DFT results

* HfZrVS₆ [#156], shear strain of +4.5% between the [112̄0] and [11̄00] directions: rev-vdW-DF2 mean nearest-neighbour distance 2.452 Å, longest S–X distance (X = first-shell neighbor) 2.621 Å
* CaNi₃ZnAl [#10], uniaxial strain ∥ [100]: -1.5%, transverse dimensions constant: DFT (r2SCAN) mean nearest-neighbour distance 2.513 Å, shortest bond length from Zn to its first coordination sphere 2.530 Å, longest Zn–X distance (X = first-shell neighbor) 2.586 Å